DFT (PBEsol) predicts that Rb2KPdCl6 (space group I4/m) has a conventional cell volume (Z = 2) of 577.0 Å³. WC gives Ba2LaVO6 (space group C2/m) a conventional cell volume (Z = 2) of 299.2 Å³.